We ran r2SCAN on CeIrIn in P-62m and found that its Ce 5d electron count per atom (filled states) is 2.4, its Ce 5d-band center vs. EF (occupied states) is -2.53 eV, its Ce 4f electron count per atom (filled states) is 1.1, its Ce 4f-band center vs. EF (occupied states) is -0.74 eV, its Ir 5d electron count per atom (filled states) is 8.0 and its Ir 5d-band center vs. EF (occupied states) is -2.44 eV.
We ran EAM (force field) on ZrPt2Cu in I4/mmm (remark: doubtful: it relaxed to a cell whose proportions differ from the given one's by over 8%) and found that its lowest ω_opt(Γ) (< 0 if imaginary) is 95.12 cm-1.
We ran PBEsol on SnGe2C in R3m (-2% (0001) biaxial strain) and found that its ρλ product along [001] is 130.8 10⁻¹⁶ Ω m², its strain energy is 10.36 meV atom⁻¹ and its average of the two in-plane principal stresses (tension taken as positive) is -4.350 GPa.
We ran r2SCAN on Rb2Pb2O3 in I213 and found that its avg. Bader charge (Rb) is 0.82 e, its avg. Bader charge (Pb) is 1.12 e and its avg. Bader charge (O) is -1.29 e.
When Ge2Si in P-3m1 is calculated with r2SCAN, the calculated band gap is 0.64 eV.
We ran r2SCAN on Sr4N2IF in R-3m and found that its volume is 22.8 A^3/atom.
When NiIr5S8 in F-43m is calculated with r2SCAN, the avg. Bader charge (Ni) is 0.50 e, the avg. Bader charge (Ir) is 0.53 e and the avg. Bader charge (S) is -0.40 e.
We ran HSE06 on ThSi2-type YSi2 (+1.5% (110) biaxial strain) (remark: without LO-TO splitting) and found that its highest phonon wavenumber at q = 0 (without LO–TO splitting) is 422 cm-1.